DFT results

compound & symmetry & functional & result \\
\hline
Al4 Ba3 Ga2 & C2/m, no. 12 & DFT-r2SCAN & single-crystal elastic constant C46 -6.3 GPa \\
Al1 Co2 Ge1 & P4/mmm, no. 123 & DFT-r2SCAN & single-crystal elastic constant C11 333 GPa; single-crystal elastic constant C12 108 GPa; single-crystal elastic constant C13 144 GPa; single-crystal elastic constant C33 294 GPa; single-crystal elastic constant C44 112 GPa; single-crystal elastic constant C66 79.0 GPa \\
Bi1 H1 Mg1 Sr1 & P4/nmm, no. 129 & DFT-r2SCAN & single-crystal elastic constant C11 84.5 GPa; single-crystal elastic constant C12 13.3 GPa; single-crystal elastic constant C13 22.3 GPa; single-crystal elastic constant C33 43.6 GPa; single-crystal elastic constant C44 28.2 GPa; single-crystal elastic constant C66 21.8 GPa \\
Al2 Ni4 Ti3 & P-3m1, no. 164 & DFT-r2SCAN & single-crystal elastic constant C11 283 GPa; single-crystal elastic constant C12 115 GPa; single-crystal elastic constant C13 96.0 GPa; single-crystal elastic constant C33 305 GPa; single-crystal elastic constant C44 38.1 GPa; single-crystal elastic constant C14 -28.8 GPa \\
F1 Fe1 O4 Se1 & P-1, no. 2 & r2SCAN+U & single-crystal elastic constant C44 42.1 GPa; single-crystal elastic constant C55 47.0 GPa; single-crystal elastic constant C66 16.0 GPa; single-crystal elastic constant C14 0.5 GPa; single-crystal elastic constant C15 -13.0 GPa; single-crystal elastic constant C16 -17.2 GPa \\
Ca4Mg4Fe3H22 & P-43m & DFT-r2SCAN & single-crystal elastic constant C11 126 GPa; single-crystal elastic constant C12 35.6 GPa; single-crystal elastic constant C44 49.6 GPa \\
Ba3Pt2Zn4 & C2/m & DFT-r2SCAN & single-crystal elastic constant C11 53.3 GPa; single-crystal elastic constant C12 38.2 GPa; single-crystal elastic constant C13 30.7 GPa; single-crystal elastic constant C22 67.2 GPa; single-crystal elastic constant C23 36.2 GPa; single-crystal elastic constant C33 55.1 GPa \\
Al1 In1 La1 Y1 & F-43m, no. 216 & DFT-r2SCAN & single-crystal elastic constant C11 72.6 GPa; single-crystal elastic constant C12 49.1 GPa; single-crystal elastic constant C44 52.3 GPa \\
Au1 Cr2 S4 & Fd-3m, no. 227 & DFT-r2SCAN & single-crystal elastic constant C11 119 GPa; single-crystal elastic constant C12 84.7 GPa; single-crystal elastic constant C44 31.7 GPa \\
Ba2 Ni1 P2 & C2/m, no. 12 & r2SCAN+rVV10 & single-crystal elastic constant C11 101 GPa; single-crystal elastic constant C12 31.3 GPa; single-crystal elastic constant C13 42.3 GPa; single-crystal elastic constant C22 108 GPa; single-crystal elastic constant C23 30.2 GPa; single-crystal elastic constant C33 99.0 GPa \\
C₁₄H₃₂Gd₂O₂₈ & P-1, no. 2 & r2SCAN+rVV10 & single-crystal elastic constant C44 19.8 GPa; single-crystal elastic constant C55 18.6 GPa; single-crystal elastic constant C66 15.2 GPa; single-crystal elastic constant C14 -6.8 GPa; single-crystal elastic constant C15 4.5 GPa; single-crystal elastic constant C16 -6.5 GPa \\
Ca5 Zn3 & P4/mmm, no. 123 & DFT-r2SCAN & single-crystal elastic constant C11 52.6 GPa; single-crystal elastic constant C12 17.2 GPa; single-crystal elastic constant C13 17.7 GPa; single-crystal elastic constant C33 43.6 GPa; single-crystal elastic constant C44 20.9 GPa; single-crystal elastic constant C66 23.5 GPa \\
Ca1 Li1 Si2 & Pnma, no. 62 & DFT-r2SCAN & single-crystal elastic constant C11 71.9 GPa; single-crystal elastic constant C12 21.1 GPa; single-crystal elastic constant C13 29.2 GPa; single-crystal elastic constant C22 166 GPa; single-crystal elastic constant C23 23.8 GPa; single-crystal elastic constant C33 89.8 GPa \\
Li12 Mo5 O17 & P-1, no. 2 & r2SCAN+U & single-crystal elastic constant C44 63.0 GPa; single-crystal elastic constant C55 80.2 GPa; single-crystal elastic constant C66 88.3 GPa; single-crystal elastic constant C14 -0.6 GPa; single-crystal elastic constant C15 -11.9 GPa; single-crystal elastic constant C16 9.2 GPa \\
In2 Se5 & Cc, no. 9 & r2SCAN+rVV10 and r2SCAN & single-crystal elastic constant C11 55.1 GPa; single-crystal elastic constant C12 12.6 GPa; single-crystal elastic constant C13 10.7 GPa; single-crystal elastic constant C22 36.9 GPa; single-crystal elastic constant C23 13.1 GPa; single-crystal elastic constant C33 30.5 GPa \\
Co1 F3 O1 & C2/m, no. 12 & r2SCAN+U+rVV10 & single-crystal elastic constant C46 5.0 GPa \\